{"formula": "Ag3 Al2 Ca1", "sg": "#191", "xc": "r²SCAN", "E_f [eV atom⁻¹]": -0.24}
{"formula": "ZnCdHg6S4Te2Se2", "sg": "Cm", "xc": "HSE06", "theoretical band gap [eV]": 0.18}
{"formula": "Dy6IrO12", "sg": "R-3", "xc": "r²SCAN", "net non-4f magnetic moment [μB per formula unit]": 0.00}
{"formula": "Ca1 Sb1", "sg": "#194", "xc": "r2SCAN+rVV10", "remark": "metallic, and in good metals electrons carry most of the heat", "K/μ": 1.81, "longitudinal wave speed cL [km s⁻¹]": 4.21, "shear sound velocity [km s⁻¹]": 2.37, "Debye-averaged speed of sound [km s⁻¹]": 2.64, "Debye temperature [K]": 248, "minimal lattice thermal conductivity (k_min) [W/mK]": 0.49}
{"formula": "BaTiO3", "sg": "Amm2", "case": "In substituting for Ti, 1 in 8", "xc": "PBEsol", "remark": "doubtful", "net spin magnetization integrated over the cell [Bohr magnetons]": 0.492, "maximum spin magnetic moment on a single atom [Bohr magnetons]": 0.032}
{"formula": "Nd7VO4Se8", "sg": "Pbam", "xc": "r²SCAN", "remark": "4f levels left out", "theoretical band gap [eV]": 0.69}
{"formula": "As2 Bi3 Ga1 In4", "sg": "#160", "xc": "PET-OMat-S (machine-learned potential)", "atomic volume [Å3/atom]": 34.6}
{"formula": "ZrTe2", "sg": "P63mc", "xc": "rev-vdW-DF2", "atomic volume [Å3/atom]": 30.4}
{"formula": "Cl6 Cs2 Pd1", "sg": "#225", "xc": "r2SCAN+rVV10", "total magnetic moment per atom [μB/atom]": 0.00}
{"formula": "Hf1 O3 Zn1", "sg": "#167", "xc": "derived from the RPA on formation and cohesion (on r2SCAN's orbitals)", "formation energy per oxygen atom in the random phase approximation [eV]": -4.80}
{"formula": "C11H10O3", "sg": "P21", "case": "C vacancy, site 2a at 0.01 0.0 0.07, in equilibrium with the phases into which the crystal would decompose", "xc": "r2SCAN+rVV10 with HSE06 band edges", "remark": "Its formation energy is below zero at every Fermi level, so either the crystal takes up this defect in bulk, or a competing phase that would limit it isn't listed", "formation energy in the +1 charge state with the Fermi level at the valence band maximum [eV]": -0.17, "formation energy in the 0 charge state with the Fermi level at the valence band maximum [eV]": -0.42}
{"formula": "P63/mmc BN(0001) on P-3m1 SnSe2(0001)", "xc": "r2SCAN+rVV10", "work of separation [J m⁻²]": 0.30, "shortest interfacial contact distance [Å]": 3.40, "dipole potential step across the interface [eV]": -0.25}
{"formula": "C1 N1 Nb4 P2", "sg": "#164", "xc": "WC", "N(E) within ~0.2 eV of EF [states/eV per atom]": 0.455}
{"formula": "Y3ScSi2", "sg": "Immm", "xc": "r²SCAN", "Im ε_inter at ħω = 0.5 eV": 28, "Im ε_inter at ħω = 0.75 eV": 18, "Im ε_inter at ħω = 1 eV": 15, "Im ε_inter at ħω = 1.25 eV": 14, "Im ε_inter at ħω = 1.5 eV": 18, "Im ε_inter at ħω = 2 eV": 19}
{"formula": "Pd1 Si3 Y2", "sg": "#191", "xc": "r²SCAN", "atomic volume [Å3/atom]": 19.5}
{"formula": "Au4GaSb", "sg": "P-1", "xc": "r²SCAN", "Fermi-level DOS including spin-orbit effects [per eV per atom]": 0.35}
{"formula": "Ba₄As₂O (101) [I4/mmm] on Ba₂ZnAs₂ (010) [Ibam]", "xc": "r2SCAN+rVV10", "work of separation [J m⁻²]": 0.702, "shortest interfacial contact distance [Å]": 3.24, "dipole potential step across the interface [eV]": -0.484}
{"formula": "Cr2 Mg1 S8 V2", "sg": "#44", "xc": "r²SCAN", "mean on-site interatomic force constant (IFC) for Mg [N/m]": 129, "mean on-site interatomic force constant (IFC) for Cr [N/m]": 159, "mean on-site interatomic force constant (IFC) for V [N/m]": 156, "mean on-site interatomic force constant (IFC) for S [N/m]": 139}
{"formula": "Co1 P1 Te1", "sg": "#31", "xc": "r²SCAN", "per-atom electron population of the occupied Te(5p) states": 4.0, "DOS-weighted average of E − EF over occupied Te 5p states [eV]": -4.55}
{"formula": "Hg2 Mg5 Se3 Te4", "sg": "#160", "xc": "PET-OMat-S+D3(BJ) (machine-learned potential)", "atomic volume [Å3/atom]": 30.5}
{"formula": "La3ZnAlS7", "sg": "P63", "xc": "GW (G₀W₀@r2SCAN)", "renormalisation factor Z at the valence-band maximum": 0.77, "QP weight at the CBM": 0.79}
{"formula": "F2 H5 In1 N2", "sg": "#14", "xc": "r2SCAN+rVV10 shifted to the HSE06 gap", "long-wavelength index of refraction": 1.60, "high-frequency dielectric constant ε∞": 2.55, "refractive index n (λ = 589 nm)": 1.61, "birefringence in the long-wavelength limit": 0.028, "refractive-index anisotropy at 589 nm": 0.030, "Abbe number": 59}
{"formula": "Ag1 Au3 Y2 Zn4", "sg": "#115", "xc": "r²SCAN", "E_f [eV atom⁻¹]": -0.51}
{"formula": "melt-quenched amorphous La₃₁.₂Si₇.₃O₆₁.₅", "xc": "r2SCAN+rVV10", "remark": "a learned potential made the glass", "300 K min. thermal conductivity (Cahill-Pohl) [W/mK]": 0.73, "high-temperature limit of the Cahill-Pohl minimum thermal conductivity [W/mK]": 0.79, "longitudinal speed of sound [km s⁻¹]": 4.53, "transverse sound velocity [km s⁻¹]": 2.24}
{"formula": "F5 Fe1 Sc1", "sg": "#14", "xc": "r2SCAN+U", "effective electron mass at 7° to the a direction [m₀]": 31}
{"formula": "(101̄0) Al1 Mn1 Nd3 S7 surface", "sg": "#173", "case": "top layer a half-occupied layer of Mn, then 2 S", "xc": "r²SCAN", "surface energy [J m⁻²]": 0.75}
{"formula": "Li4 O6 Rh1 Sb1", "sg": "#5", "xc": "r²SCAN", "valence-band separation Ev1 − Ev2 [eV]": 0.03}
{"formula": "P-6m2 NbN(10-10) on Pa-3 RuS2(100)", "xc": "r2SCAN+rVV10", "remark": "this method failed a lab check: work of separation", "work of separation [J m⁻²]": 0.64}
{"formula": "Cr1 P1 Rh1", "sg": "#189", "xc": "r²SCAN", "bulk modulus K [GPa]": 185}
{"formula": "ScTi2Ir3", "sg": "P4/mmm", "xc": "r²SCAN", "density of states at the Fermi energy [per eV per atom]": 0.66}
{"formula": "Ni1 O6 Ta2", "sg": "#60", "xc": "r2SCAN+U shifted to the HSE06 gap", "long-wavelength index of refraction": 2.15, "high-frequency dielectric constant ε∞": 4.62, "refractive index n (λ = 589 nm)": 2.20, "birefringence in the long-wavelength limit": 0.064, "refractive-index anisotropy at 589 nm": 0.068, "Abbe number": 32}
{"formula": "Hf2ZrN2", "sg": "R3m", "case": "at 10 GPa", "xc": "LAK", "N(E) within ~0.2 eV of EF [states/eV per atom]": 0.265}